Simulation summary

| compound | symmetry | theory | remark | energy of formation [eV/atom] |
|---|---|---|---|---|
| Li10Mg9Ta4O24 | P1 | r²SCAN | - | -2.83 |
| tetragonal ordered HgS0.75Te0.25 | No. 115 | SCAN | doubtful: it includes the strain energy of another functional's geometry | -0.15 |
| orthorhombic Mg8IrSn2 | No. 71 | r²SCAN | - | -0.22 |
| orthorhombic Cs3NbSe2Te2 | No. 42 | r²SCAN | - | -1.21 |